{"formula": "Rb2PbHfSe4", "sg": "P2/m", "xc": "DFT (PBEsol)", "unit-cell volume (8 atoms) [Å³]": 236.0}
{"formula": "HgAlGaSe2Te2", "sg": "C2", "xc": "DFT (PBEsol)", "unit-cell volume [Å³]": 399.9, "number of atoms in the cell": 14}
{"formula": "Ga4CN2O", "sg": "I-42m", "xc": "mBEEF", "unit-cell volume (Z = 2) [Å³]": 188.1, "volume per atom [Å³]": 11.76}
{"formula": "W3Si", "sg": "P42/nbc", "xc": "r2SCAN meta-GGA", "unit-cell volume [Å³]": 478.3, "number of formula units Z": 8}
{"formula": "Ba3GeNb32O56", "sg": "P1", "xc": "r2SCAN meta-GGA", "unit-cell volume [Å³]": 1148, "number of formula units Z": 1}
{"formula": "ordered Ba0.5Ca0.5", "sg": "P4/nmm", "xc": "DFT (PBEsol)", "unit-cell volume (4 atoms) [Å³]": 195.6, "volume per atom [Å³]": 48.89}
{"formula": "BaSrCd4In2Ga2", "sg": "Amm2", "xc": "DFT-LDA", "unit-cell volume [Å³]": 486.5, "number of formula units Z": 2}
{"formula": "HfNb2TaSi4", "sg": "Pmm2", "xc": "DFT (PBE)", "unit-cell volume [Å³]": 131.2, "number of formula units Z": 1}